First-principles data

K₂TlBiCl₆ (space group R3) | r2SCAN | E_g (r2SCAN, no SOC) 3.51 eV
Si5H8Cl4 (space group I-4) | r2SCAN | E_g (r2SCAN, no SOC) 4.05 eV
CaSn(SO₄)₂ (space group P-3m1) | r2SCAN | E_g (r2SCAN, no SOC) 3.93 eV
potassium lutetium double phosphate (space group P2₁/m) | r2SCAN | E_g (r2SCAN, no SOC) 6.01 eV
Na4GeSe4·14H2O (space group C2) | r2SCAN | E_g (r2SCAN, no SOC) 2.76 eV
C₁₂H₁₄N₂O₃S (space group P-1) | r2SCAN | E_g (r2SCAN, no SOC) 2.48 eV
NaH2PO4 (space group P21/c) | r2SCAN | E_g (r2SCAN, no SOC) 6.10 eV
CdTi(SO4)3 (space group R3c) | r2SCAN | E_g (r2SCAN, no SOC) 2.82 eV